Simulation summary

When orthorhombic Ba₂MgAg₃ (Fmmm) is calculated with r2SCAN, the Ba 5d partial density of states at the Fermi level per eV per Ba atom is 1.06 and the Ag 4d partial density of states at the Fermi level per eV per Ag atom is 0.030.